Calculated properties

Ziman's formula (on r2SCAN's electron-phonon coupling, with PBEsol's spin-orbit correction) gives BaPtIn3 in I4mm, No. 107 a relative increase in electron-phonon resistivity with temperature at 300 K in r²SCAN (spin-orbit correction included, if any) of 0.342 % per K.

Ziman's formula (on r2SCAN's electron-phonon coupling, with PBEsol's spin-orbit correction) gives Zr7Te in Fm-3m, No. 225 a relative increase in electron-phonon resistivity with temperature at 300 K in r²SCAN (spin-orbit correction included, if any) of 0.349 % per K.